Computed values

MgAgAu6 [No. 187]
functional: r2SCAN
elastic constant C11: 169 GPa
elastic constant C12: 125 GPa
elastic constant C13: 106 GPa
elastic constant C33: 178 GPa
elastic constant C44: 22.9 GPa

Ba3Sn2O7 [No. 139], native tin interstitial (Sn_i), Δμ at the growth limit of lowest defect ΔHf
functional: r2SCAN with HSE06 band edges
remark: further charges may be stable
defect formation energy at the valence band maximum (q = 0): 7.48 eV

CsYMnSe3 [Cmcm]
functional: r2SCAN+rVV10
nearest-neighbour Mn–Se distance: 2.48 Å
nearest-neighbour Y–Se distance: 2.88 Å
nearest-neighbour Cs–Se distance: 3.61 Å

NaTl3Mo2O8 [No. 164]
functional: r2SCAN + spin-orbit coupling
valence-band spin-splitting energy: 0.00 meV
valence-band spin-splitting coefficient α: 0.00 eV Å
spin-splitting energy ΔE (CB): 0.00 meV
CB spin-splitting coefficient α: 0.00 eV Å